First-principles data

Formula & Symmetry & Functional & Result \\
\hline
ZrV2B2 & I4/mmm & DFT (r2SCAN) & energy above hull 61 meV/atom; cohesive energy 6.17 eV/atom; states at Fermi level 0.42 per eV per atom; unenhanced Sommerfeld coefficient 4.95 mJ/(mol K²); density 6.13 g/cm³ \\
tetragonal La$_{2}$ScPd$_{4}$Sn$_{3}$ & No. 115 & DFT (r2SCAN) & energy above hull 55 meV/atom; cohesive energy 4.70 eV/atom; states at Fermi level 0.72 per eV per atom; unenhanced Sommerfeld coefficient 17.0 mJ/(mol K²); density 8.05 g/cm³; formation energy with spin-orbit coupling -0.889 eV/atom \\
hexagonal Ta$_{3}$AlB$_{8}$ & No. 191 & DFT (r2SCAN) & energy above hull 87 meV/atom; cohesive energy 6.94 eV/atom; states at Fermi level 0.23 per eV per atom; unenhanced Sommerfeld coefficient 6.6 mJ/(mol K²); density 10.09 g/cm³; formation energy with spin-orbit coupling -0.519 eV/atom \\
Sc4SnBiO & Cmcm & DFT (r2SCAN) & energy above hull 85 meV/atom; cohesive energy 4.89 eV/atom; states at Fermi level 0.57 per eV per atom; unenhanced Sommerfeld coefficient 9.38 mJ/(mol K²); density 6.02 g/cm³; formation energy with spin-orbit coupling -1.378 eV/atom \\